cubic Y4SnBi3 (space group Pm-3m); r²SCAN+rVV10; R at λ = 450 nm 37 %; R at λ = 550 nm 34 %; R at λ = 633 nm 35 %; R at λ = 650 nm 35 %
orthorhombic V6CrSi (space group Amm2); r²SCAN; R at λ = 450 nm 53 %; R at λ = 550 nm 54 %; R at λ = 633 nm 58 %; R at λ = 650 nm 59 %
orthorhombic TaNbMo14 (space group Cmmm); r²SCAN; R at λ = 450 nm 59 %; R at λ = 550 nm 59 %; R at λ = 633 nm 60 %; R at λ = 650 nm 60 %
monoclinic Zr3Pd2Ga4 (space group C2/m); r²SCAN; R at λ = 450 nm 48 %; R at λ = 550 nm 51 %; R at λ = 633 nm 51 %; R at λ = 650 nm 52 %
Sr5Zn3 (space group P4/mmm); r²SCAN; R at λ = 450 nm 53 %; R at λ = 550 nm 61 %; R at λ = 633 nm 69 %; R at λ = 650 nm 69 %
tetragonal Ba2SrAg3O6 (space group P4/mmm); r²SCAN; R at λ = 450 nm 12 %; R at λ = 550 nm 11 %; R at λ = 633 nm 21 %; R at λ = 650 nm 24 %
tetragonal BaAu2BiSb (space group P4/nmm); r²SCAN+rVV10; R at λ = 450 nm 49 %; R at λ = 550 nm 50 %; R at λ = 633 nm 50 %; R at λ = 650 nm 50 %
TiVMo6 (space group P4/mmm); r²SCAN; R at λ = 450 nm 57 %; R at λ = 550 nm 60 %; R at λ = 633 nm 61 %; R at λ = 650 nm 61 %
tetragonal ScRh2Cu (space group P4/mmm); r²SCAN; R at λ = 450 nm 56 %; R at λ = 550 nm 55 %; R at λ = 633 nm 51 %; R at λ = 650 nm 51 %
monoclinic YMg3Rh (space group P21/m); r²SCAN; R at λ = 450 nm 54 %; R at λ = 550 nm 60 %; R at λ = 633 nm 63 %; R at λ = 650 nm 64 %
monoclinic In2Sn (space group C2/m); r²SCAN; R at λ = 450 nm 85 %; R at λ = 550 nm 86 %; R at λ = 633 nm 85 %; R at λ = 650 nm 84 %
tetragonal K8CaSe6 (space group I-42m); r²SCAN+rVV10; R at λ = 450 nm 10 %; R at λ = 550 nm 8 %; R at λ = 633 nm 28 %; R at λ = 650 nm 31 %
Sr2Mg6Au3 (space group P-62m); r²SCAN; R at λ = 450 nm 78 %; R at λ = 550 nm 80 %; R at λ = 633 nm 82 %; R at λ = 650 nm 82 %
rhombohedral La3Mg2Zn7 (space group R-3m); r²SCAN; R at λ = 450 nm 59 %; R at λ = 550 nm 61 %; R at λ = 633 nm 61 %; R at λ = 650 nm 62 %
tetragonal V2CrCo (space group P4/mmm); r²SCAN; R at λ = 450 nm 59 %; R at λ = 550 nm 59 %; R at λ = 633 nm 54 %; R at λ = 650 nm 53 %
tetragonal TlLaO (space group P4/nmm); r²SCAN; R at λ = 450 nm 57 %; R at λ = 550 nm 61 %; R at λ = 633 nm 57 %; R at λ = 650 nm 56 %
monoclinic AuZn13 (space group C2/m); r²SCAN; R at λ = 450 nm 81 %; R at λ = 550 nm 79 %; R at λ = 633 nm 77 %; R at λ = 650 nm 77 %
cubic RhPdCuSn (space group F-43m); r²SCAN; R at λ = 450 nm 42 %; R at λ = 550 nm 50 %; R at λ = 633 nm 56 %; R at λ = 650 nm 57 %
BaAg2In2 (space group I4/mmm); r²SCAN; R at λ = 450 nm 54 %; R at λ = 550 nm 72 %; R at λ = 633 nm 76 %; R at λ = 650 nm 76 %
tetragonal NbPdGa (space group I4mm); r²SCAN; R at λ = 450 nm 49 %; R at λ = 550 nm 52 %; R at λ = 633 nm 53 %; R at λ = 650 nm 53 %
cubic Ti2TcRu (space group Fm-3m); r²SCAN; R at λ = 450 nm 59 %; R at λ = 550 nm 64 %; R at λ = 633 nm 57 %; R at λ = 650 nm 56 %
tetragonal YbAg2Si2 (space group I4/mmm); r²SCAN; R at λ = 450 nm 41 %; R at λ = 550 nm 42 %; R at λ = 633 nm 44 %; R at λ = 650 nm 44 %
tetragonal Rb2PuTa2O7 (space group I4/mmm); r²SCAN+U; R at λ = 450 nm 10 %; R at λ = 550 nm 9 %; R at λ = 633 nm 7 %; R at λ = 650 nm 7 %
La4YTe5 (space group I4/mmm); r²SCAN+rVV10; R at λ = 450 nm 13 %; R at λ = 550 nm 19 %; R at λ = 633 nm 26 %; R at λ = 650 nm 27 %
tetragonal Ba3Sr (space group P4/mmm); r²SCAN; R at λ = 450 nm 48 %; R at λ = 550 nm 52 %; R at λ = 633 nm 54 %; R at λ = 650 nm 55 %
hexagonal Sc2MoFe3 (space group P63/mmc); r²SCAN; R at λ = 450 nm 52 %; R at λ = 550 nm 54 %; R at λ = 633 nm 56 %; R at λ = 650 nm 57 %
orthorhombic PrRe4Si2 (space group Cmmm); r²SCAN; R at λ = 450 nm 46 %; R at λ = 550 nm 41 %; R at λ = 633 nm 41 %; R at λ = 650 nm 42 %
orthorhombic KMg3In2 (space group Immm); r²SCAN; R at λ = 450 nm 66 %; R at λ = 550 nm 63 %; R at λ = 633 nm 57 %; R at λ = 650 nm 56 %
Ta2PdGa3 (space group P63/mmc); r²SCAN; R at λ = 450 nm 51 %; R at λ = 550 nm 49 %; R at λ = 633 nm 49 %; R at λ = 650 nm 49 %
tetragonal Pt12CuIn3 (space group P4/mmm); r²SCAN; R at λ = 450 nm 61 %; R at λ = 550 nm 65 %; R at λ = 633 nm 66 %; R at λ = 650 nm 65 %
monoclinic WMo4 (space group C2/m); r²SCAN; R at λ = 450 nm 60 %; R at λ = 550 nm 58 %; R at λ = 633 nm 59 %; R at λ = 650 nm 58 %
rhombohedral CaMg4Zn2 (space group R-3m); r²SCAN; R at λ = 450 nm 69 %; R at λ = 550 nm 73 %; R at λ = 633 nm 75 %; R at λ = 650 nm 76 %